DFT (PBEsol) run on Y₄SiPTeSe in P2/m finished: unit cell volume = 195.2 Å³, number of formula units Z = 1
DFT (PBE) run on Li2MgIrGe in R3m finished: unit cell volume (hexagonal axes) = 225.6 Å³, number of formula units Z = 3
r²SCAN+rVV10 run on potassium sulfide (K₂S₃) in Cmc2₁ finished: unit cell volume = 525.6 Å³, number of formula units Z = 4
r²SCAN+U run on cesium thallium neptunium fluoride (Cs₃Tl₂NpF₉) in P3̄m1 finished: volume of the unit cell (Z = 1) = 374.5 Å³
DFT (PBEsol) run on rhodium gold nickel germanide (RhAuNi₂Ge₂) in P4mm finished: cell volume V = 81.21 Å³, number of formula units Z = 1
r²SCAN+rVV10 run on Sb5S8 in F-43m finished: cell volume = 1444 Å³, number of formula units Z = 4
r2SCAN meta-GGA run on Hf2Ni2Zn3 in C2/m finished: unit cell volume = 207.7 Å³, number of atoms in the cell = 14
DFT (PBEsol) run on Mo2Ti2CN3 in R3m finished: volume of the unit cell (hexagonal axes) = 232.6 Å³, number of atoms in the cell = 24, volume per atom = 9.691 Å³
HSE06 hybrid DFT run on gallium arsenide (GaAs) in I4mm finished: unit cell volume = 81.20 Å³, number of atoms in the cell = 4
PET-OMat-S (machine-learned potential) run on intermetallic SrAu₂AlSn in Imm2 finished: unit-cell volume (10 atoms) = 238.3 Å³
r2SCAN meta-GGA run on K₂LiAgTeSe in P4/nmm finished: volume of the unit cell (Z = 2) = 330.6 Å³, volume per atom = 27.55 Å³
revPBE run on Sr in Im3̄m finished: unit cell volume = 114.4 Å³, number of atoms in the cell = 2
r2SCAN meta-GGA run on LaIrSiH in P4/nmm finished: unit cell volume (Z = 2) = 135.2 Å³, volume per atom = 16.90 Å³
PET-OMAD-S+D3(BJ) (machine-learned potential) run on indium telluride (In₂Te₅) in C2/m finished: unit cell volume (Z = 2) = 425.9 Å³
r²SCAN+rVV10 run on Cr2InAs3 in P21212 finished: unit cell volume (48 atoms) = 973.0 Å³, volume per atom = 20.27 Å³
r²SCAN+D3(BJ) run on delafossite ScCuO₂ in R3̄m finished: unit cell volume (hexagonal axes, Z = 3) = 150.8 Å³